At the GFN1-xTB (tight binding) level, Ga$_{6}$NP$_{5}$ [Pmm2] shows a cell volume V of 250.4 Å³ and a number of atoms in the cell of 12. According to SOGGA, SrCaY2Au4Zn4 [C2/m] has a volume of the conventional unit cell of 511.9 Å³ and a number of formula units Z of 2.